Simulation summary

Sr2Ir4Sn3Ge [P-4m2, no. 115], 193Ir Mössbauer effect / r2SCAN / site-averaged isomer shift δIS (rel. to Ir metal): -0.13 mm/s